DFT results

Hf3MoZn2 intermetallic (P-3m1, #164) by r2SCAN → shear modulus 58 GPa, E 153 GPa